DFT results

We ran r²SCAN on La2NiPt6Ge (lanthanum nickel platinum germanide) in C2/m and found that its unit-cell volume is 398.6 Å³ and its number of atoms in the cell is 20.